formula  symmetry  theory  result
Sr2CuTiS5  Cmc21  DFT (r2SCAN)  average Bader volume per Sr atom 18.0 Å³; average Bader volume per Cu atom 12.7 Å³; average Bader volume per Ti atom 9.3 Å³; average Bader volume per S atom 27.0 Å³
Zn2PaNpO8  C2/m  DFT (r2SCAN)  average Bader volume per Zn atom 9.6 Å³; average Bader volume per Pa atom 15.9 Å³; average Bader volume per Np atom 13.5 Å³; average Bader volume per O atom 13.3 Å³
Y2ZnAl2  P4/mbm  DFT (r2SCAN)  average Bader volume per Y atom 18.0 Å³; average Bader volume per Zn atom 27.4 Å³; average Bader volume per Al atom 23.9 Å³
PdAl4Ge  I41/amd  DFT (r2SCAN)  average Bader volume per Pd atom 37.0 Å³; average Bader volume per Al atom 9.3 Å³; average Bader volume per Ge atom 32.8 Å³